Computed values

Q: What does r²SCAN+U give for Li2CoFeO4 in R-3m?
A: The unit cell volume (hexagonal axes) is 204.7 Å³, the number of formula units Z is 3 and the volume per atom is 8.530 Å³.

Q: What does DFT (PBEsol) give for AgBS2 in P21?
A: The unit cell volume (8 atoms) is 142.3 Å³ and the volume per atom is 17.79 Å³.

Task: estimate the r²SCAN+rVV10 result for NaRhO2 in P63/mmc.
Answer: unit cell volume 85.92 Å³ and number of atoms in the cell 8

Task: estimate the MS-B86bl result for digallium trisulfide in R-3.
Answer: unit cell volume (hexagonal axes, Z = 6) 574.9 Å³ and volume per atom 19.16 Å³

Task: estimate the r2SCAN meta-GGA result for Na2Be3O4 in C2.
Answer: unit cell volume (Z = 2) 163.3 Å³

Q: What does HSE06 hybrid DFT give for ZrGa2 in Cmcm?
A: The unit cell volume (Z = 4) is 220.3 Å³ and the volume per atom is 18.36 Å³.

Q: What does DFT (PBEsol) give for SrHOCl in P63mc?
A: The unit cell volume (8 atoms) is 144.5 Å³.

Task: estimate the DFT (PBE) result for Ba3La2Bi3 in P-4m2.
Answer: unit cell volume 332.5 Å³, number of atoms in the cell 8 and volume per atom 41.56 Å³

Task: estimate the mBEEF result for Cs2Sr2PAs in P4mm.
Answer: unit cell volume 245.6 Å³ and number of formula units Z 1

Q: What does WC give for rock-salt HfN in Fm-3m?
A: The unit cell volume (Z = 4) is 91.79 Å³.

Task: estimate the r2SCAN meta-GGA result for Cu4PdAl5O10 in R-3m.
Answer: unit cell volume (hexagonal axes, Z = 3) 599.4 Å³ and volume per atom 9.990 Å³

Q: What does HSE06 hybrid DFT give for CsCu3SSe in P3m1?
A: The unit cell volume (6 atoms) is 181.0 Å³.

Q: What does r2SCAN meta-GGA give for Li7Mg2Ga7O16 in Pc?
A: The unit cell volume is 698.2 Å³ and the number of atoms in the cell is 64.

Q: What does BLYP give for Mg6RhAg in I4/mmm?
A: The unit cell volume (16 atoms) is 323.2 Å³ and the volume per atom is 20.20 Å³.

Q: What does r2SCAN meta-GGA give for NiCoO3 in R-3m?
A: The unit cell volume (hexagonal axes) is 285.9 Å³ and the number of formula units Z is 6.

Task: estimate the r2SCAN meta-GGA result for SrCa2Al6C6 in Pnma.
Answer: unit cell volume 777.0 Å³ and number of atoms in the cell 60